First-principles data

compound & space group & case & functional & remark & result \\
\hline
PSF$_{3}$ & Pmn2$_{1}$, #31 & - & r2SCAN+D3(BJ) & - & directional harmonic mean hole mass ⟨1/m$_{h}$*⟩⁻¹ 1.929 mₑ \\
ZrSnS$_{4}$ & Pmn2$_{1}$, #31 & 2D sheet, thickness 1 layer & r2SCAN+rVV10 & - & directional harmonic mean hole mass ⟨1/m$_{h}$*⟩⁻¹ 0.357 mₑ \\
BeCuAgCl$_{4}$ & I$\bar{4}$, #82 & - & DFT (PBEsol) & - & directional harmonic mean hole mass ⟨1/m$_{h}$*⟩⁻¹ 2.261 mₑ; G$_{VRH}$ 7.05 GPa; Hill Young's modulus E$_{H}$ 19.38 GPa; highest phonon frequency at q = 0 for the cell used in the calculation 545.2 cm-1; enthalpy of mixing ΔH$_{mix}$ from the I$\bar{4}$2m end members BeCu$_{2}$Cl$_{4}$ and BeAg$_{2}$Cl$_{4}$ 1.061 meV per atom; ν$_{H}$ 0.375 \\
CsRb$_{3}$Cd$_{4}$O$_{2}$S$_{4}$ & P1, #1 & - & DFT (PBEsol) & - & directional harmonic mean hole mass ⟨1/m$_{h}$*⟩⁻¹ 0.743 mₑ \\
Sn3Pb3SeSTe4 & P1 & 2 + 2 superlattice & r2SCAN meta-GGA & doubtful: the gap is so narrow that the bands may be inverted & directional harmonic mean hole mass ⟨1/m$_{h}$*⟩⁻¹ 0.100 mₑ \\
GeP & Cmc21 & - & r2SCAN+D3(BJ) & - & directional harmonic mean hole mass ⟨1/m$_{h}$*⟩⁻¹ 0.504 mₑ \\
Au$_{2}$AsPSe$_{8}$ & C2, #5 & - & r2SCAN meta-GGA & - & directional harmonic mean hole mass ⟨1/m$_{h}$*⟩⁻¹ 1.140 mₑ \\
K$_{3}$WO$_{4}$F & P$\bar{4}$3m, #215 & - & MS2 & doubtful & directional harmonic mean hole mass ⟨1/m$_{h}$*⟩⁻¹ 6.397 mₑ \\
Al$_{2}$In$_{2}$P$_{2}$AsSb & P1, #1 & - & r2SCAN meta-GGA & - & directional harmonic mean hole mass ⟨1/m$_{h}$*⟩⁻¹ 0.200 mₑ; highest phonon frequency at q = 0 for the cell used in the calculation 422.0 cm-1; enthalpy of mixing ΔH$_{mix}$ from the I$\bar{4}$ end members In$_{4}$P$_{2}$AsSb and Al$_{4}$P$_{2}$AsSb -0.166 meV per atom \\
ordered Sn$_{0.125}$Ge$_{0.125}$Si$_{0.75}$ & P222$_{1}$, #17 & superlattice period 2 + 2 & r2SCAN meta-GGA & - & directional harmonic mean hole mass ⟨1/m$_{h}$*⟩⁻¹ 0.201 mₑ \\
In$_{5}$AlP$_{6}$ & P3m1, #156 & - & DFT-LDA & - & directional harmonic mean hole mass ⟨1/m$_{h}$*⟩⁻¹ 0.200 mₑ \\
LaInS2 & R-3m & at 1.5 GPa & AM05 & - & directional harmonic mean hole mass ⟨1/m$_{h}$*⟩⁻¹ 0.361 mₑ \\
BaPbSn$_{2}$O$_{6}$ & Amm2, #38 & +1% biaxial strain parallel to (001) & AM05 & - & directional harmonic mean hole mass ⟨1/m$_{h}$*⟩⁻¹ 1.385 mₑ; E(ε) − E(0) 2.073 meV per atom; average in-plane stress (σ$_{xx}$ + σ$_{yy}$)/2 (tensile > 0) 2.584 GPa \\
KGaGeS$_{4}$ & I$\bar{4}$, #82 & - & vdW-DF2 & - & directional harmonic mean hole mass ⟨1/m$_{h}$*⟩⁻¹ 2.294 mₑ; G$_{VRH}$ 12.61 GPa; Hill Young's modulus E$_{H}$ 31.92 GPa; elastic modulus C$_{11}$ 45.21 GPa; elastic modulus C$_{12}$ 13.50 GPa \\
NaAg$_{2}$AlF$_{6}$ & Fm$\bar{3}$m, #225 & under 6 GPa & DFT (PBEsol) & doubtful: two programs disagree under PBEsol & directional harmonic mean hole mass ⟨1/m$_{h}$*⟩⁻¹ 3.038 mₑ \\
Mg2Hg2ZnTe5 & I-4m2 & +2% biaxial strain in the (001) plane, other dimensions held & r2SCAN meta-GGA & - & directional harmonic mean hole mass ⟨1/m$_{h}$*⟩⁻¹ 0.236 mₑ; E(ε) − E(0) 6.955 meV per atom; average in-plane stress (σ$_{xx}$ + σ$_{yy}$)/2 (tensile > 0) 1.617 GPa \\